First-principles data

Formula  Symmetry  Method  Result
La2Ni2SnSiN2  P4mm  DFT-PBEsol  unit cell volume 130.2 Å³; number of atoms in the cell 8
L10 AgAu  -  DFT (r2SCAN)  unit-cell volume 34.72 Å³; number of atoms in the cell 2
SrMgScPt2  F222  MACE-MPA-0 (machine-learned potential)  conventional cell volume 459.5 Å³; number of atoms in the cell 20
Ir2GeSb  Pmc2_1  PET-OMAD-S (machine-learned potential)  unit cell volume (Z = 2) 137.0 Å³
HgZn2S3  R3m  DFT-PBEsol  cell volume (hexagonal axes, Z = 3) 380.0 Å³; volume per atom 21.11 Å³
Mg4SnSi  P4/mmm  DFT-PBE  volume of the unit cell 142.7 Å³; number of formula units Z 1; volume per atom 23.79 Å³
BiSbTeS2  P2_1/c  r2SCAN+D4  unit cell volume (20 atoms) 574.8 Å³
AlInS2  R-3m  PET-MAD-S 1.6 (machine-learned potential)  conventional cell volume (hexagonal axes) 243.0 Å³; number of formula units Z 3
CsGaAlTaO6  I4_1/a  hybrid DFT (HSE06)  conventional cell volume 3144 Å³; number of formula units Z 16
Al4N2AsSb  P-4m2  DFT (r2SCAN)  volume of the conventional unit cell 132.3 Å³; number of formula units Z 1
ZrGeO4  I4_1/a  hybrid DFT (HSE06)  unit cell volume (24 atoms) 249.4 Å³
SrPdPb3  I4mm  DFT (LDA)  volume of the unit cell 274.5 Å³; number of atoms in the cell 10
CaPb3  Pm-3m  DFT-PBEsol  cell volume V 114.6 Å³; number of atoms in the cell 4; volume per atom 28.66 Å³
SrZrSe2  P6_3/mmc  DFT (r2SCAN)  unit-cell volume (8 atoms) 196.9 Å³
Na2BaSnO4  I-42m  r2SCAN+D3(BJ)  conventional cell volume 251.7 Å³; number of formula units Z 2
Pd12O6BrCl11  C2  DFT (r2SCAN)  unit cell volume 2408 Å³; number of formula units Z 4; volume per atom 20.07 Å³
BaLa2In2S7  Pbam  DFT (r2SCAN)  unit cell volume 596.9 Å³; number of atoms in the cell 24
In3N2As  P6_3mc  PET-OMAD-S (machine-learned potential)  conventional cell volume 229.5 Å³; number of atoms in the cell 12; volume per atom 19.13 Å³
La2PdSi3  P6/mmm  DFT (r2SCAN)  unit-cell volume 264.5 Å³; number of formula units Z 2
Pb2CdSSe2  P-3m1  DFT (LDA)  unit cell volume (Z = 1) 146.9 Å³
SnSiO4  P63  SevenNet-0 (machine-learned potential)  cell volume (12 atoms) 241.4 Å³
Hf2Nb2BC3  P4/mmm  DFT (r2SCAN)  volume of the unit cell 96.56 Å³; number of atoms in the cell 8
Ag2Cl3  R-3c  DFT-PBEsol  volume of the conventional unit cell (hexagonal axes, Z = 6) 657.9 Å³
MnNi2BeP  P4/nmm  r2SCAN+rVV10  unit cell volume (Z = 2) 107.8 Å³